| Crystal | Space group | Method | Result |
|---|---|---|---|
| PmPuBr5 | P21/m | r²SCAN+rVV10 | site-projected moment m(Pm), neglecting 4f moments 0.11 Bohr magnetons; site-projected moment m(Pu), neglecting 4f moments 5.26 Bohr magnetons |
| Sm2Co(SO4)2(TeO3)2 | P-1 | r²SCAN+U | site-projected moment m(Co), neglecting 4f moments 2.62 Bohr magnetons |
| NdFe4Al8 | I4/mmm | r2SCAN | site-projected moment m(Nd), neglecting 4f moments -0.08 Bohr magnetons; site-projected moment m(Fe), neglecting 4f moments 2.09 Bohr magnetons |